monoclinic ordered Ni5Sn0.5Ge0.5 (C2/m) by SevenNet-0 (machine-learned potential) -> shear modulus (VRH average) 49.17 GPa, Hill-averaged Young's modulus 135.9 GPa, max. Γ phonon freq. (computed cell) 269.6 cm^-1, E_mix (ref. Ni5Sn and Ni5Ge, both Cmmm) 3.743 meV/atom, ν_VRH 0.382, polycrystalline longitudinal elastic wave velocity vl 5.283 km/s
orthorhombic SrCa2Te3 (Immm), self-trapped hole (STH) by r2SCAN+rVV10 (remark: no self-trapped carrier was found) -> self-trapping energy EST 0.00 eV
monoclinic MnCu2Au2 (C2/m) by r²SCAN -> magnetic moment 0.8 μB/atom
tetragonal MgPt4Zn2Ge (P4/mmm) by r²SCAN -> Im ε_inter at ħω = 3 eV 13, Im ε_inter at ħω = 5 eV 6.7
amorphous Zn0.69Ga0.22In0.09O1.155 by r²SCAN (remark: a learned potential made the glass) -> ε(0) 12.452
tetragonal ScNi4As2 (P42/mnm) by r2SCAN-L -> DOS within ~0.4 eV of EF 0.744 states/eV per atom
SiTeSe (P-1) by r2SCAN+rVV10 -> calculated smallest direct band-gap energy Eg,dir 1.82 eV
rhombohedral Mg4Au3 (R-3m) by r²SCAN -> position of the reflectivity dip 600 nm, reflectance R(λ_dip) 71 %
rhombohedral LaInPO (R-3m), electron transport by r2SCAN+SOC -> Seebeck coefficient at 300 K and a carrier concentration of 1e+18 cm⁻³ -644 μV K⁻¹, Seebeck coefficient at 300 K and a carrier concentration of 1e+19 cm⁻³ -446 μV K⁻¹, Seebeck coefficient at 300 K and a carrier concentration of 1e+20 cm⁻³ -248 μV K⁻¹, Seebeck coefficient at 300 K and a carrier concentration of 1e+21 cm⁻³ -74 μV K⁻¹
KMoO2(AsO4) (Pnma), at 300 K by r²SCAN -> median phonon mean free path for heat conduction 4.0 nm, median group speed of heat-conducting phonon modes 2.2 km/s, median phonon lifetime (heat-carrying modes) 1.9 ps
rhombohedral Ca3Pd8Zn (R3m) by r²SCAN -> color coordinate L* 80, a* value 2, b* value 3, CIELAB chroma 3
orthorhombic manganese tetrathiomolybdate (Cmm2) by r2SCAN+rVV10 -> EFG Vzz (Mn) -2.55 ×10²¹ V/m², η of the EFG at Mn 0.17, Mn quadrupolar coupling magnitude 20.4 MHz, highest ν_NQR(Mn) 6.08 MHz, EFG Vzz (Mo) -9.54 ×10²¹ V/m², η of the EFG at Mo 0.36